{"formula": "Cm InGa₃N₄(010) [wurtzite (11-20)]/Fd-3m Si(110) junction, fit 2", "xc": "r²SCAN+rVV10 with HSE06 band edges", "ΔE_v (InGa₃N₄ relative to Si) [eV]": -1.62, "ΔE_c (InGa₃N₄ relative to Si) [eV]": -0.544}
{"formula": "P6₃/mmc MoSe₂(0001)/F-43m GaAs(110) junction", "xc": "r²SCAN+rVV10 with HSE06 band edges", "ΔE_v (MoSe₂ relative to GaAs) [eV]": -0.0728, "ΔE_c (MoSe₂ relative to GaAs) [eV]": 0.0227}
{"formula": "Immm Sr2PdO3(001) on P4/nmm PbClF(001)", "xc": "r²SCAN+rVV10 with HSE06 band edges", "ΔE_v (Sr₂PdO₃ relative to PbClF) [eV]": 3.47}
{"formula": "Pnma BaCO₃(100)/R-3c Ga₂O₃(10-11) junction", "xc": "r²SCAN+rVV10 with HSE06 band edges", "ΔE_v (BaCO₃ relative to Ga₂O₃) [eV]": 0.02, "ΔE_c (BaCO₃ relative to Ga₂O₃) [eV]": 1.65}
{"formula": "R-3 BaSnF₆(11-20)/R-3m BaGeF₆(11-20) junction", "xc": "r²SCAN+rVV10 with HSE06 band edges", "ΔE_v (BaSnF₆ relative to BaGeF₆) [eV]": -0.304, "ΔE_c (BaSnF₆ relative to BaGeF₆) [eV]": -1.11}
{"formula": "Fm-3m AgBr(100)/F-43m InSb(100) junction", "xc": "r²SCAN+rVV10 with HSE06 band edges", "ΔE_v (AgBr relative to InSb) [eV]": -1.44, "ΔE_c (AgBr relative to InSb) [eV]": 0.42}
{"formula": "I-42d ZnGeAs₂(110)/F-43m GaAs(110) junction", "xc": "r²SCAN+rVV10 with HSE06 band edges", "remark": "not checked against measurements", "ΔE_v (ZnGeAs₂ relative to GaAs) [eV]": 0.09, "ΔE_c (ZnGeAs₂ relative to GaAs) [eV]": -0.20}
{"formula": "Cc Cu₂GeSe₃(010)/Cmce P(010) junction", "xc": "r²SCAN+rVV10 with HSE06 band edges", "ΔE_v (Cu₂GeSe₃ relative to P) [eV]": -0.55, "ΔE_c (Cu₂GeSe₃ relative to P) [eV]": -0.46}
{"formula": "Fm-3m BaTe(100)/P4/nmm SnO(001) junction", "xc": "r²SCAN+rVV10 with HSE06 band edges", "ΔE_v (BaTe relative to SnO) [eV]": -0.139, "ΔE_c (BaTe relative to SnO) [eV]": 1.66}
{"formula": "F-43m BeTe(111)A on Cmcm La3TaO7(110), fit 3", "xc": "r²SCAN+rVV10 with HSE06 band edges", "ΔE_v (BeTe relative to La₃TaO₇) [eV]": 2.43, "ΔE_c (BeTe relative to La₃TaO₇) [eV]": -0.112}
{"formula": "Pnnm FeAs₂(001)/R-3 CaSnF₆(01-12) junction", "xc": "r²SCAN+rVV10 with HSE06 band edges", "ΔE_v (FeAs₂ relative to CaSnF₆) [eV]": 6.23, "ΔE_c (FeAs₂ relative to CaSnF₆) [eV]": -0.42}
{"formula": "F-43m ScPdSb(110)/Fm-3m Xe(100) junction, fit 2", "xc": "r²SCAN+rVV10 with HSE06 band edges", "ΔE_v (ScPdSb relative to Xe) [eV]": 5.12, "ΔE_c (ScPdSb relative to Xe) [eV]": -1.45}
{"formula": "P6₃/mmc CuScO₂(11-22)/Cmc2₁ Sr₂Nb₂O₇(010) junction", "xc": "r²SCAN+rVV10 with HSE06 band edges", "ΔE_v (CuScO₂ relative to Sr₂Nb₂O₇) [eV]": 2.75, "ΔE_c (CuScO₂ relative to Sr₂Nb₂O₇) [eV]": 2.35}
{"formula": "Fm-3m SnTe(100)/6H SiC(10-10) junction", "xc": "r²SCAN+rVV10 with HSE06 band edges", "ΔE_v (SnTe relative to SiC) [eV]": 2.08, "ΔE_c (SnTe relative to SiC) [eV]": -0.578}
{"formula": "Fd-3m C(110)/F-43m BN(110) junction", "xc": "r²SCAN+rVV10 with HSE06 band edges", "ΔE_v (C relative to BN) [eV]": 1.67, "ΔE_c (C relative to BN) [eV]": 1.18}
{"formula": "Immm LiC(101)/P6₃mc GaN(10-10) junction", "xc": "r²SCAN+rVV10 with HSE06 band edges", "ΔE_v (LiC relative to GaN) [eV]": -1.28, "ΔE_c (LiC relative to GaN) [eV]": 0.165}